Simulation summary

hybrid DFT (HSE06) predicts that the N_S defect in RbYS2 [R-3m, #166] has a transition level above valence band (0/-1) of 0.98 eV and a transition level below conduction band (0/-1) of 2.28 eV.
HSE12s predicts that Fe4Co4SiGe3 [Cc, #9] (remark: doubtful: it includes the strain energy of another functional's geometry) has an energy relative to the Pm order of -6.024 meV/atom.
DFT (r2SCAN) gives YMn3B2 [P6/mmm] a plasma frequency of 3.70 eV, a rms Fermi velocity of 3.28 ×10⁵ m/s, a resistivity times mean free path of 14.4 ×10⁻¹⁶ Ω m², a lowest plasma frequency of 2.65 eV, a highest plasma frequency of 5.20 eV and a resistivity times mean free path along best axis of 8.68 ×10⁻¹⁶ Ω m².
r2SCAN + spin-orbit coupling predicts that hole carriers in Cu2WTe4 [I-42m, #121] (remark: The undoped crystal's own electrons and holes change the coefficient by 10 μV/K or more up to 10¹⁸ per cm³ at 600 K and up to 10¹⁹ at 900 K, and the second set's often at heavier doping and lower temperature too. Those values hang on the gap, and on giving electrons and holes the same relaxation time. r2SCAN usually makes a gap too narrow. HSE06 gives these bands a gap of 0.95 eV) has a Seebeck coefficient at 300 K (doping 1e+18 per cm³) of 484 μV/K, a Seebeck coefficient at 300 K (doping 1e+19 per cm³) of 292 μV/K, a Seebeck coefficient at 300 K (doping 1e+20 per cm³) of 131 μV/K and a Seebeck coefficient at 300 K (doping 1e+21 per cm³) of 39 μV/K.
DFT (r2SCAN) gives Hf2FeNiBi2 [I-42d] a shear modulus of 69.1 GPa, a Young's modulus of 176 GPa, a Poisson ratio of 0.28, a density of 12.5 g/cm³, a hydrostatic bulk modulus of 131 GPa and a universal anisotropy index of 0.23.
hybrid DFT (HSE06) gives InPu2F8 [Cm, #8] a computed least direct gap of 0.31 eV.
DFT (r2SCAN) gives Zr2Ni6Zn [C2/m, #12] a mean Bader basin volume (Zr) of 13.3 Å³, a mean Bader basin volume (Ni) of 13.0 Å³ and a mean Bader basin volume (Zn) of 11.9 Å³.
DFT (r2SCAN) gives Au5InSi [P4/mmm, #123] a net moment of 0.00 μB/atom.
DFT-PBEsol gives Zr2Mg [I4/mmm, #139] (remark: without LO-TO splitting) a top optical phonon of 216 cm-1.
DFT (r2SCAN) gives Sr4MgFe2O6S2 [P-4m2] (at 300 K) a lattice thermal conductivity within one 100 nm grain (a) of 4.4 W/(m K), a lattice thermal conductivity within one 100 nm grain (b) of 4.4 W/(m K) and a lattice thermal conductivity within one 100 nm grain (c) of 1.4 W/(m K).
r2SCAN+rVV10 with HSE06 band edges predicts that Ni on Zn's site in Zn2TeSe [P-4m2] has a unpaired electrons (charge 0) of 2 and a unpaired electrons (charge -1) of 1.
DFT (r2SCAN) gives Ag2ZnGaF7 [Imma, #74] an energy of formation of -2.21 eV/atom.